When the ML arsenene/TiN(100) interface is calculated with r²SCAN+rVV10, the work per unit area to rigidly separate the interface is 0.855 J/m2, the interlayer distance is 2.80 Å, the work function Φ of the contact is 2.87 eV and the ΔE_vac on adding the sheet is 0.946 eV. We ran r²SCAN+rVV10 on monolayer WS2 on graphite and found that its work per unit area to rigidly separate the interface is 0.342 J/m2, its interlayer distance is 3.39 Å, its work function Φ of the contact is 4.32 eV and its ΔE_vac on adding the sheet is 0.230 eV.